DFT-r2SCAN gives tetragonal Ga8La2Rh in P4/mmm an EFG Vzz (Rh) of -2.64 ×10²¹ V/m² and a ηQ(Rh) of 0.00. r2SCAN+rVV10 gives monoclinic Cu2HfTe3 in P21/m an EFG Vzz (Hf) of -3.98 ×10²¹ V/m², a ηQ(Hf) of 0.42, a modulus of the hafnium nuclear quadrupole coupling e²Qq/h of 325 MHz and a highest nuclear quadrupole resonance frequency of hafnium of 68.3 MHz. r2SCAN+U gives SrVSi2O6 in C2/c an EFG Vzz (Sr) of 7.77 ×10²¹ V/m², a ηQ(Sr) of 0.39, a modulus of the strontium nuclear quadrupole coupling e²Qq/h of 57.3 MHz, a highest nuclear quadrupole resonance frequency of strontium of 9.43 MHz, an EFG Vzz (V) of 0.76 ×10²¹ V/m² and a ηQ(V) of 0.17. DFT-r2SCAN predicts that monoclinic AuMnPd4 in C2/m has an EFG Vzz (Mn) of 0.45 ×10²¹ V/m², a ηQ(Mn) of 0.17, a modulus of the manganese nuclear quadrupole coupling e²Qq/h of 3.61 MHz and a highest nuclear quadrupole resonance frequency of manganese of 1.08 MHz. r2SCAN+rVV10 predicts that triclinic C3H8Cl5N2NaO2Os in P-1 has an EFG Vzz (Na) of 0.69 ×10²¹ V/m², a ηQ(Na) of 0.32, a modulus of the sodium nuclear quadrupole coupling e²Qq/h of 1.73 MHz and a highest nuclear quadrupole resonance frequency of sodium of 0.879 MHz. DFT-r2SCAN gives orthorhombic CrFe2V in Cmm2 an EFG Vzz (V) of 1.93 ×10²¹ V/m², a ηQ(V) of 0.03, a modulus of the vanadium nuclear quadrupole coupling e²Qq/h of 2.43 MHz, a highest nuclear quadrupole resonance frequency of vanadium of 0.521 MHz, an EFG Vzz (Cr) of -0.55 ×10²¹ V/m² and a ηQ(Cr) of 0.53. r2SCAN+rVV10 predicts that C14H15ClO2S in P-1 has an EFG Vzz (S) of -19.0 ×10²¹ V/m², a ηQ(S) of 0.26, a modulus of the sulfur nuclear quadrupole coupling e²Qq/h of 32.0 MHz, a highest nuclear quadrupole resonance frequency of sulfur of 16.2 MHz, an EFG Vzz (Cl) of 34.6 ×10²¹ V/m² and a ηQ(Cl) of 0.08. r2SCAN+rVV10 gives monoclinic BrCdHSe in C2/m an EFG Vzz (Cd) of 11.6 ×10²¹ V/m², a ηQ(Cd) of 0.03, an EFG Vzz (H) of 1.68 ×10²¹ V/m², a ηQ(H) of 0.03, a modulus of the hydrogen nuclear quadrupole coupling e²Qq/h of 0.116 MHz and a highest nuclear quadrupole resonance frequency of hydrogen of 0.088 MHz.